Calculated properties

FeGeO3 [Cmcm]
functional: hybrid DFT (HSE06)
remark: another spin order may be lower
magnetic moment per formula unit: 4.0 μB

TiHgGa2 [P4/mmm]
functional: DFT (r2SCAN)
magnetic moment: 0.00 μB per formula unit

InCrSe2 [R-3m]
functional: DFT (r2SCAN)
total magnetic moment: 0.00 μB/formula unit

titanium cobalt silicide (Ti4Co7Si6) [Im-3m]
functional: DFT (r2SCAN)
net magnetic moment per formula unit: 0.00 μB

intermetallic MnPd2Co3 [C2/m]
functional: hybrid DFT (HSE06)
remark: another spin order may be lower
total magnetic moment per formula unit: 11.01 μB

Ce15B8N25 [R-3c]
functional: PBE0
total spin moment per formula unit: 9.00 μB

rhenium ruthenium zinc phosphide (Re2RuZn2P3) [Cm]
functional: r2SCAN+rVV10
total magnetic moment: 0.00 μB per formula unit

lutetium manganese selenide (LuMn6Se8) [Fm-3m]
functional: hybrid DFT (HSE06)
remark: not the ground state
magnetic moment per formula unit: 29.00 μB

potassium ruthenium oxide (KRuO3) [R-3m]
functional: DFT (r2SCAN)
net moment per formula unit: 0.00 μB

europium platinum boride (EuPt4B) [P6/mmm]
functional: DFT (r2SCAN)
total spin moment per formula unit: 6.69 μB

NbMo3Se2Te6 [P3m1]
functional: r2SCAN+rVV10
remark: another spin order may be lower
net moment: 0.82 μB/formula unit

copper cobalt germanide (CuCo2Ge2) [Pmma]
functional: DFT (PBE)
magnetic moment: 0.54 μB/formula unit

thorium iron hydride (ThFe2H2) [P6/mmm]
functional: DFT (r2SCAN)
remark: another spin order may be lower
net magnetic moment per formula unit: 4.43 μB

ScAlO3 perovskite [Pnma]
functional: DFT (PBE)
net magnetic moment: 0.00 μB/formula unit

vanadium indium fluoride (VInF3) [Pm-3m]
functional: rSCAN
net moment per formula unit: 0.00 μB

cadmium indium selenide (CdIn2Se4) [I-42m]
functional: HSEsol
total magnetic moment: 0.00 μB/formula unit